* HfWNbC3 (P3m1), at the lattice parameters of TiWNbC3: DFT-r2SCAN average nearest-neighbor distance 2.182 Å, mean bond length between the Hf site and its 6 nearest neighbours 2.232 Å
* NbTa2C2 (R-3m), at the lattice parameters of NbV2C2: DFT-r2SCAN average nearest-neighbor distance 2.100 Å, mean bond length between the Ta site and its 3 nearest neighbours 2.087 Å
* Zn4SSe2Te (I-42m), ε = -3% along [001], all other strain components zero: DFT-r2SCAN average nearest-neighbor distance 2.387 Å, minimum first-shell coordination distance d_min of Te 2.589 Å, maximum first-shell Te–neighbour separation r_max 2.589 Å
* Mn4Zn3GaSi4 (Amm2), at the lattice parameters of Mn4Zn3GaGe4: DFT-r2SCAN average nearest-neighbor distance 2.507 Å, mean bond length between the Si site and its 9 nearest neighbours 2.612 Å
* C12H12Br4CuN2 (P-1), on the lattice of C12H12Cl4CuN2: r²SCAN+D3(BJ) average nearest-neighbor distance 1.306 Å, mean bond length between the Br site and its 3 nearest neighbours 2.462 Å
* YSb (Pm-3m), at the lattice parameters of LaSb: DFT-r2SCAN average nearest-neighbor distance 3.440 Å, mean bond length between the Y site and its 8 nearest neighbours 3.440 Å
* Ge2Bi2S5, nanosheet: DFT-HSE06 average nearest-neighbor distance 2.714 Å, height difference Δz between the highest and lowest atoms 12.84 Å, lattice parameter a 3.930 Å, avg. 1NN shell distance (S site) 2.783 Å
* rutile VO2 (P42/mnm), +2.25% shear strain between [110] and [001]: DFT-r2SCAN average nearest-neighbor distance 1.903 Å, minimum first-shell coordination distance d_min of V 1.896 Å, maximum first-shell V–neighbour separation r_max 1.929 Å
* Pt2Se3Te (P2/m), nanosheet, 1 ML: r²SCAN+rVV10 average nearest-neighbor distance 2.534 Å, height difference Δz between the highest and lowest atoms 8.539 Å, lattice parameter a 3.771 Å, cell length b 6.523 Å
* Cu5Zn4In (P4/mmm), +1.6% uniaxial strain along [110], other dimensions held: DFT-r2SCAN average nearest-neighbor distance 2.558 Å, minimum first-shell coordination distance d_min of In 2.788 Å, maximum first-shell In–neighbour separation r_max 3.148 Å
* Mo2ZrS3Te3 (P3m1), at the lattice parameters of Hf2ZrS3Te3: rVV10 average nearest-neighbor distance 2.685 Å, mean bond length between the Mo site and its 6 nearest neighbours 2.682 Å
* VTe2 (R3m), nanosheet, 3-layer stack: r²SCAN+D3(BJ) average nearest-neighbor distance 2.707 Å, height difference Δz between the highest and lowest atoms 17.31 Å, average interlayer spacing 6.921 Å
* ThNiAl (P-62m), (10-10)-oriented surface, film 6.0 angstroms in thickness: DFT-r2SCAN average nearest-neighbor distance 2.633 Å, extent of the slab's atomic coordinates along the surface normal 4.837 Å, minimum nearest-neighbour distance 2.497 Å
* Ba3Ag2Sb4 (C2/m), shear strain of +4.5% between the [001] and [010] directions: DFT-r2SCAN average nearest-neighbor distance 3.036 Å, minimum first-shell coordination distance d_min of Ba 3.576 Å, maximum first-shell Ba–neighbour separation r_max 3.881 Å
* Heusler TiNi2Ga (Fm-3m), (110) surface, 8.2 Å film: DFT-r2SCAN average nearest-neighbor distance 2.454 Å, extent of the slab's atomic coordinates along the surface normal 6.297 Å, minimum nearest-neighbour distance 2.404 Å
* UIr (P21/c), +4.5% uniaxial strain along [010], other dimensions held: DFT-PBEsol average nearest-neighbor distance 2.785 Å, minimum first-shell coordination distance d_min of U 2.771 Å, maximum first-shell U–neighbour separation r_max 3.063 Å
* Sc2Al3BN6 (R3), at the lattice parameters of Ga2Al3BN6: DFT-PBEsol average nearest-neighbor distance 1.769 Å, mean bond length between the Sc site and its 4 nearest neighbours 2.047 Å
* La3Tl3S3TeSe2 (Cm), shear strain of +5.4% between the [100] and [010] directions: DFT-r2SCAN average nearest-neighbor distance 3.017 Å, minimum first-shell coordination distance d_min of S 2.850 Å, maximum first-shell S–neighbour separation r_max 2.921 Å
* H-type La2Si2O7, ε = +1.6% along [010], all other strain components zero: DFT-r2SCAN average nearest-neighbor distance 1.767 Å, minimum first-shell coordination distance d_min of O 1.601 Å, maximum first-shell O–neighbour separation r_max 1.673 Å
* La2AsSe (P4/mmm), (110)-oriented surface, film 6.1 angstroms in thickness: DFT-r2SCAN average nearest-neighbor distance 3.005 Å, extent of the slab's atomic coordinates along the surface normal 3.275 Å, minimum nearest-neighbour distance 2.980 Å
* RbBaBi (P63/mmc), at the lattice parameters of RbBaSb: DFT-HSE06 average nearest-neighbor distance 3.607 Å, mean bond length between the Bi site and its 11 nearest neighbours 3.828 Å
* LuF3 (P63/m): DFT-PBEsol average nearest-neighbor distance 2.236 Å, lattice parameter a 5.768 Å, unit cell dimension c 3.482 Å, mean bond length between the Lu site and its 9 nearest neighbours 2.268 Å
* FeGaO3 (P63/mmc), +−+− spin arrangement: DFT-PBEsol average nearest-neighbor distance 1.950 Å
* WMoS3Se (Cm), nanosheet, 2-layer stack: r²SCAN+D3(BJ) average nearest-neighbor distance 2.421 Å, height difference Δz between the highest and lowest atoms 9.582 Å, average interlayer spacing 6.315 Å